First-principles data

With r²SCAN, we obtain for ZrPt2Au (I-4m2) a plasma frequency ω_p of 4.51 eV, a r.m.s. Fermi speed of 6.94 ×10⁵ m/s, a λ × ρ_0 of 17.7 ×10⁻¹⁶ Ω m², a minimum plasma frequency of 4.29 eV, an ω_p,max of 4.61 eV and a resistivity × MFP along the best axis of 17.3 ×10⁻¹⁶ Ω m².
With r²SCAN, we obtain for Al6Ga12Zn (No. 148) a CIELAB lightness L* of 92, an a* coordinate in CIELAB color space of 0.00, a CIELAB b* of 2 and a CIELAB chroma C* of 2.
With HSE, we obtain for the Te self-interstitial (Te_i) in CdTe3Zn2 (No. 9) a (0/+) defect level above the top of the valence band of 0.33 eV and a (0/+) defect level below the bottom of the conduction band of 1.68 eV.
Calculations on HoNi2Si2 (I4/mmm) with r²SCAN yield a plasma frequency ω_p of 5.08 eV, a r.m.s. Fermi speed of 4.76 ×10⁵ m/s, a λ × ρ_0 of 10.1 ×10⁻¹⁶ Ω m², a minimum plasma frequency of 4.59 eV, an ω_p,max of 5.94 eV and a resistivity × MFP along the best axis of 8.04 ×10⁻¹⁶ Ω m².
Calculations on Au2Cu3 (No. 71) with r²SCAN yield a V/N of 14.1 Å^3/atom.
With r²SCAN, we obtain for AgCuLa2O2Te2 (No. 115) an elastic tensor component C11 of 137 GPa, an elastic tensor component C12 of 45.8 GPa, an elastic tensor component C13 of 48.9 GPa, an elastic tensor component C33 of 81.6 GPa, an elastic tensor component C44 of 4.0 GPa and an elastic tensor component C66 of 38.5 GPa.
Calculations on Au2In3 (P-3m1) with MS-PBEl yield a formation energy from the elements of -0.22 eV/atom.
Calculations on linzhiite (iron disilicide) with r²SCAN yield a mean combined spin moment of each Fe atom and the polarization it induces of 0.15 Bohr magnetons.